DFT results

Formula, Space group, Theory, Result
rhombohedral Ba2RuO3(BO3), #166, r²SCAN, "volume of the conventional unit cell (hexagonal axes, 60 atoms) 811.8 Å³"
NaCl-type lanthanum monosulfide, -, PBE, volume of the unit cell 203.5 Å³; number of formula units Z 4
tetragonal Li2GdGaS4, #121, r²SCAN, conventional cell volume (Z = 2) 302.9 Å³
triclinic ZrTaV2Se6, #1, r²SCAN+rVV10, volume of the conventional unit cell (Z = 3) 635.1 Å³